Calculated properties

We ran r²SCAN on BaLaZn2 (P4/mmm) and found that its permittivity at 633 nm (ε1) is -5.2 and its permittivity at 633 nm (ε2) is 18.
We ran r²SCAN on Sc2AsTe (P63/mmc) and found that its volume is 22.9 Å³ per atom.
When a neutral Br monovacancy (VBr) in olivine-type lithium tetrabromozincate (site 4c at 0.41 0.25 0.72, Br-rich) is calculated with r²SCAN, the defect formation energy is 3.36 eV.
When CaRu3B2 (P6/mmm) is calculated with r²SCAN, the interband ε2 (0.5 eV) is 55, the interband ε2 (0.75 eV) is 50, the interband ε2 (1 eV) is 49, the interband ε2 (1.25 eV) is 37, the interband ε2 (1.5 eV) is 16 and the interband ε2 (2 eV) is 9.1.
When MgZrWO6 (P42nm) (at 300 K) is calculated with r²SCAN, the isochoric heat capacity is 2.67 MJ/(m³ K) and the cubic forces at classical thermal displacements percent of harmonic is 14.
We ran r²SCAN on Y3Ni3Al (Cmcm) and found that its unscreened plasma energy of free electrons is 3.05 eV, its least unscreened plasma energy over polarisations is 2.53 eV, its lowest plasmon is 13.58 eV, its plasmonic quality −ε1/ε2 at 633 nm is 0.19, its sunlight absorbed by an opaque piece is 38 % and its daylight through a 10 nm film is 27 %.
When alpha-copper(II) phosphinate is calculated with r2SCAN+rVV10, the energy of formation is -1.05 eV per atom.
When RbNaTcBr6 (P-31c) is calculated with r2SCAN+rVV10 shifted to the HSE06 gap, the onset of direct absorption at 1 per μm is 3.04 eV, the computed onset above band gap is 0.07 eV, the onset of direct absorption at 10 per μm is 3.15 eV, the direct absorption at 589 nm is 0.00 per μm and the efficiency of an ideal solar cell 0.5 μm thick by direct absorption is 4.2 %.